Calculated properties

r2SCAN+U gives Ba2Bi2CuMgF14 (space group C2/c) a mean atomic volume of 15.1 Å³/atom.
r²SCAN gives MgNb2Ru3 (space group P4/mmm) a partial DOS of Nb 4d states at EF per eV and Nb atom of 0.31 and a partial DOS of Ru 4d states at EF per eV and Ru atom of 0.25.